Computed values

r2SCAN with HSE06 band edges run on KAsF₆ [R3̄m, No. 166], fluorine vacancy (V_F) finished: unpaired electrons (charge +1) = 0.00, unpaired electrons (charge 0) = 1, unpaired electrons (charge -1) = 0.00
r2SCAN+rVV10 with HSE06 band edges run on C₁₀Cl₈ [P2₁/c, No. 14], carbon vacancy (V_C), Wyckoff 4e, x = 0.34, y = 0.06, z = 0.3 finished: unpaired electrons (charge -1) = 1
r2SCAN with HSE06 band edges run on SmOF [R3̄m, No. 166], oxygen antisite on the fluorine site (O_F) finished: unpaired electrons (charge 0) = 1, unpaired electrons (charge -1) = 0.00
r2SCAN+rVV10 with HSE06 band edges run on Ga7Se10 [R32], N on Se's site, site 18f at 0.06 0.86 0.13 finished: unpaired electrons (charge +1) = 0.00, unpaired electrons (charge 0) = 1, unpaired electrons (charge -1) = 0.00